Calculated properties

* LiNiMo2N4 (space group Pbcm, orthorhombic): PBEsol density 7.19 g/cm³, energy above competing phases 63 meV/atom, states at Fermi level 0.39 per eV per atom